Calculated properties

Crystal; Space group; Method; Result
Rh3YC; Pm-3m; DFT-PBE; "unit-cell volume 72.60 Å³; number of atoms in the cell 5; volume per atom 14.52 Å³"
B20 FeSi; -; r2SCAN, at 300 K with vibrations; "unit-cell volume 88.72 Å³; number of formula units Z 4"
Bi2Hg3P4; F222; r2SCAN+rVV10; unit-cell volume (Z = 8) 1881 Å³
Bi2Pb2Se5; P-3m1; r2SCAN+rVV10; unit-cell volume (Z = 1) 260.6 Å³
PbCuF6; P-31c; DFT-PBEsol; unit-cell volume (Z = 2) 220.2 Å³
AlZnCa; F-43m; HSE12; "unit-cell volume 293.2 Å³; number of atoms in the cell 12"
Ca2N; R-3m; OFR2; unit-cell volume (hexagonal axes, Z = 3) 210.2 Å³
NbLa4As2Te; P2/m; DFT-HSE06; unit-cell volume (8 atoms) 245.9 Å³
CaO; P63/mmc; DFT-PBEsol; "unit-cell volume 54.04 Å³; number of atoms in the cell 4"
Ti6Sn2P; P-62m; DFT-r2SCAN; "unit-cell volume 157.4 Å³; number of atoms in the cell 9; volume per atom 17.49 Å³"
RuKI3; P63/mmc; r2SCAN+rVV10; "unit-cell volume 344.9 Å³; number of atoms in the cell 10"
RuCoMn2Y2Ge4; C222; DFT-HSE06; "unit-cell volume (Z = 2) 353.3 Å³; volume per atom 17.66 Å³"
Zr2Ca2Se3Te3; Amm2; DFT (LDA); "unit-cell volume 592.9 Å³; number of formula units Z 2; volume per atom 29.64 Å³"
PbMnSc; P-62m; DFT-PBEsol; "unit-cell volume 176.8 Å³; number of atoms in the cell 9; volume per atom 19.64 Å³"
InGa3Al2P6; P1; DFT-r2SCAN; "unit-cell volume 254.3 Å³; number of formula units Z 1"
SnIrZr; Pnma; DFT-PBEsol; "unit-cell volume 229.9 Å³; number of atoms in the cell 12"
α-Bi2O3; P21/c; DFT-HSE06; "unit-cell volume 341.2 Å³; number of atoms in the cell 20; volume per atom 17.06 Å³"
NaBe4P3; R-3m; DFT-PBEsol; "unit-cell volume (hexagonal axes) 339.6 Å³; number of atoms in the cell 24"
In2AuPd8; Immm; DFT-PBEsol; unit-cell volume (22 atoms) 356.3 Å³
KScS2O8; P-3m1; DFT-r2SCAN; "unit-cell volume 179.5 Å³; number of atoms in the cell 12; volume per atom 14.96 Å³"
Au6BBi2; Fm-3m; TM; "unit-cell volume 666.3 Å³; number of formula units Z 4"
Ba(AsF6)(BF4); Pnma; DFT-r2SCAN; unit-cell volume (Z = 4) 797.7 Å³
ZnP2S4; Cc; DFT-r2SCAN; "unit-cell volume 638.4 Å³; number of atoms in the cell 28"
BeBr2; Ibam; r2SCAN+rVV10; unit-cell volume (12 atoms) 314.0 Å³